Simulation summary

* A15 Cr₃Pt (Pm3̄n): HISS (remark: doubtful: a missing or small moment may come from starting with too little spin, or none) cell volume V 96.69 Å³, number of atoms in the cell 8
* GeS₂ (germanium disulfide) (P4₂/nmc): DFT-LDA cell volume V 124.5 Å³, number of atoms in the cell 6, volume per atom 20.75 Å³
* Cd4 Hg1 Se6 Zn1 (P3m1): PET-OMAD-S (machine-learned potential) cell volume V (12 atoms) 327.4 Å³
* Pd4 V1 W1 (P4/mmm): r2SCAN meta-GGA cell volume V (Z = 1) 88.17 Å³
* Be1 Na2 O12 Si5 (C222₁): r2SCAN meta-GGA cell volume V 1027 Å³, number of formula units Z 4, volume per atom 12.84 Å³
* Ag3SbTe4 (C2/m): HSE06 hybrid DFT cell volume V (16 atoms) 428.5 Å³, volume per atom 26.78 Å³
* Mg1 O1 Y3 (Pm3̄m): LAK cell volume V (Z = 1) 116.8 Å³
* K₂AlF₅ (potassium pentafluoroaluminate) (P4/mmm): r2SCAN meta-GGA cell volume V 128.5 Å³, number of atoms in the cell 8
* Ga6 Mg2 Pt1 (C2/m): r2SCAN meta-GGA cell volume V (Z = 2) 314.5 Å³
* PbAcTaO6 (P-31c): r2SCAN meta-GGA cell volume V 280.4 Å³, number of atoms in the cell 18, volume per atom 15.58 Å³
* Ca₃TeO₆ (calcium orthotellurate) (R3̄): r2SCAN meta-GGA cell volume V (hexagonal axes, 60 atoms) 844.2 Å³
* Li1 Nb1 S3 (R3c): PET-MAD-S 1.6 (machine-learned potential) cell volume V (hexagonal axes, 30 atoms) 580.6 Å³
* Be2SnGeAs4 (I-4): WC cell volume V 333.8 Å³, number of atoms in the cell 16, volume per atom 20.86 Å³
* P2 S1 Sc4 Se1 (I4̄m2): r2SCAN meta-GGA cell volume V 302.7 Å³, number of formula units Z 2, volume per atom 18.92 Å³
* Ag3 Al2 Au3 (P6̄2m): PET-OMAD-S (machine-learned potential) cell volume V (8 atoms) 131.9 Å³
* Hf2 In1 Mo1 (Fm3̄m): r2SCAN meta-GGA cell volume V 315.2 Å³, number of formula units Z 4, volume per atom 19.70 Å³